Simulation summary

We ran r2SCAN on Ca2Mg17 intermetallic (R-3m) and found that its color coordinate L* is 94, its CIELAB a* (+ red, − green) is -1, its b* value is 0.00 and its C* is 1.
We ran r2SCAN on Pd6Cu5Te (Immm) and found that its color coordinate L* is 81, its CIELAB a* (+ red, − green) is 0.00, its b* value is 5 and its C* is 5.